Computed values

| crystal | space group | case | functional | remark | highest zone-center phonon [cm⁻¹] |
|---|---|---|---|---|---|
| BaSn3S4 | Cmcm | - | r²SCAN+rVV10 | has imaginary modes; without LO-TO splitting | 268 |
| Sc₂Te | #139 | +3% biaxial strain in the (001) plane | r2SCAN meta-GGA | without LO-TO splitting | 265 |
| Sr2CuZnO4 | P4/mmm | -1% biaxial strain in the (001) plane | DFT (PBEsol) | without LO-TO splitting | 749 |
| Mg₃Zn₂O₅ | #12 | -0.75% biaxial strain in the (010) plane | MACE-MPA-0 (machine-learned potential) | without LO-TO splitting | 529 |
| HfNb₂Se₆ | #162 | - | rVV10 | without LO-TO splitting | 257 |
| ZrOTe | P4/nmm | - | r²SCAN+rVV10 | without LO-TO splitting | 552 |
| MgAl₄Te₇ | #5 | - | HSEsol | without LO-TO splitting | 347 |
| BaBi | P-6m2 | - | PET-MAD-S 1.6 (machine-learned potential) | doubtful; without LO-TO splitting | 98 |
| AuCuIn₂ | #187 | - | DFT (PBEsol) | without LO-TO splitting | 183 |
| CdGa₁₈P₁₈S | #1 | - | r²SCANh | without LO-TO splitting | 407 |
| Ni₂AuAgPb₄ | #10 | - | DFT (PBEsol) | without LO-TO splitting | 201 |
| Hg4SSe2Te | R3m | - | r2SCAN meta-GGA | without LO-TO splitting | 246 |